Calculated properties

Calculations on monoclinic BePH3 in No. 5 with r2SCAN+rVV10 yield a hull distance of 51 meV per atom, an atomization energy per atom of 2.99 eV per atom and a mass per unit volume of 1.11 g/cm³.

Calculations on tetragonal CdIn2GeN4 in No. 121 with r2SCAN yield a hull distance of 13 meV per atom, an atomization energy per atom of 3.70 eV per atom and a mass per unit volume of 6.83 g/cm³.

Calculations on tetragonal Tl2BaP4O12 in No. 82 with r2SCAN yield a hull distance of 0.0 meV per atom, an atomization energy per atom of 5.18 eV per atom, a mass per unit volume of 4.57 g/cm³ and a formation energy E_f calculated with spin–orbit coupling (SOC) of -2.324 eV per atom.

With r2SCAN, we obtain for MgSc2Se4 spinel a hull distance of 0.0 meV per atom, an atomization energy per atom of 4.67 eV per atom and a mass per unit volume of 4.09 g/cm³.

With r2SCAN+rVV10, we obtain for rhombohedral LiTlO in No. 166 a hull distance of 16 meV per atom, an atomization energy per atom of 3.60 eV per atom, a mass per unit volume of 8.34 g/cm³ and a formation energy E_f calculated with spin–orbit coupling (SOC) of -1.291 eV per atom.

With r2SCAN+rVV10, we obtain for C3H2K2O5 in P21/c a hull distance of 117 meV per atom, an atomization energy per atom of 5.00 eV per atom and a mass per unit volume of 2.15 g/cm³.

With r2SCAN, we obtain for monoclinic EuAl3(BO3)4 in No. 5 a hull distance of 0.0 meV per atom, an atomization energy per atom of 6.58 eV per atom and a mass per unit volume of 4.27 g/cm³.

Calculations on tetragonal CuNiTeO6 in No. 102 with r2SCAN+U yield a hull distance of 66 meV per atom, a mass per unit volume of 6.27 g/cm³ and a formation energy E_f calculated with spin–orbit coupling (SOC) of -0.935 eV per atom.

Calculations on orthorhombic ErSI in No. 59 with r2SCAN+rVV10 (remark: 4f levels left out) yield a hull distance of 0.0 meV per atom, a mass per unit volume of 5.47 g/cm³ and a formation energy E_f calculated with spin–orbit coupling (SOC) of -2.059 eV per atom. Experimentally, ErSI (hexagonal) has a density of 5.39 g/cm³ (X-ray density).

With r2SCAN+U, we obtain for cubic TlUF6 in No. 225 a hull distance of 13 meV per atom and a mass per unit volume of 4.02 g/cm³.

Calculations on Cs2HgBe2I6 in P-1 with r2SCAN+rVV10 yield a hull distance of 61 meV per atom, an atomization energy per atom of 2.69 eV per atom, a mass per unit volume of 4.53 g/cm³ and a formation energy E_f calculated with spin–orbit coupling (SOC) of -0.958 eV per atom.

With r2SCAN, we obtain for cubic Ra2CeOsO6 in No. 225 a hull distance of 0.0 meV per atom, an atomization energy per atom of 5.87 eV per atom, a mass per unit volume of 9.36 g/cm³ and a formation energy E_f calculated with spin–orbit coupling (SOC) of -2.667 eV per atom.